Computed values

| crystal | space group | case | functional | band gap of the bands used, in HSE06 with spin-orbit coupling [eV] |
|---|---|---|---|---|
| Te$_8$S | C2, no. 5 | temperature: 300, bands: hse06, carriers: holes, doping: 19 | r2SCAN's bands fitted to HSE06's (with spin-orbit coupling) | 0.63 |